When CaF2-type FeSi2 is calculated with r2SCAN+rVV10, the density of states within about 0.2 eV of the Fermi energy is 0.838 states/eV per atom, the mean Fermi velocity ⟨vF⟩ is 4.298 10⁵ m/s and the ΔE relative to Cmce is 220.5 meV atom⁻¹. When KBeMnS3 in Cmcm is calculated with r²SCAN, the K 3p electron count per atom (filled states) is 6.0, the mean energy of the filled potassium 3p states measured from the valence band edge is -13.95 eV, the Mn 3d electron count per atom (filled states) is 5.2, the mean energy of the filled manganese 3d states measured from the valence band edge is -3.17 eV, the S 3p electron count per atom (filled states) is 4.8 and the mean energy of the filled sulfur 3p states measured from the valence band edge is -2.89 eV. When TaNbC in P3m1, No. 156 is calculated with r²SCAN, the bulk resistivity times mean free path along the axis where the product is largest is 25.8 ×10⁻¹⁶ Ω m². We ran SevenNet-l3i5+D3(BJ) (machine-learned potential) on ordered MgGeP1.5As0.5 in C2, No. 5 and found that its cell volume per atom is 22.4 Å³ per atom. We ran r2SCAN+rVV10 with HSE06 band edges on N incorporated on the S sublattice in PdGeSeS2 in C2/m, No. 12 (crystallographic site 4i, (x, y, z) = (0.13, 0, 0.96)) and found that its (0/-) charge transition level above the VBM is 0.79 eV and its (0/-) charge transition level below the CBM is 1.25 eV. When ordered SrAu2In0.5Al1.5 in P-4m2, No. 115 is calculated with r²SCAN, the wavelength at the reflectance minimum is 670 nm and the dip reflectivity R_dip is 68 %. We ran r²SCAN on PbMnF6 in Fm-3m, No. 225 and found that its heat of formation is -2.65 eV/atom. We ran r²SCAN on Sr2YIrO6 in Fm-3m, No. 225 and found that its C11 is 321 GPa, its C12 is 72.0 GPa and its C44 is 36.2 GPa. We ran phonons at Γ and the response to a field (r2SCAN+rVV10) on PdS2 in C2/c, No. 15 (temperature: 600, carriers: electrons, doping: 19) and found that its low-frequency dielectric constant used as input to AMSET is 18.7 and its ħω_po is 22 meV. We ran DD-RSH-CAM on W incorporated on the Nb sublattice in Li3NbO4 in P2/c, No. 13 and found that its (+/0) charge transition level above the VBM is 5.03 eV and its (+/0) charge transition level below the CBM is 2.01 eV. When an IrGa/In2AsP(001) Schottky junction is calculated with r²SCAN, the areal energy density of the interface is 0.85 J/m^2. We ran r2SCAN+rVV10 on ZnMnTe2 in R3m, No. 160 and found that its minimum zinc–tellurium bond distance d_min is 2.64 Å and its minimum manganese–tellurium bond distance d_min is 2.70 Å.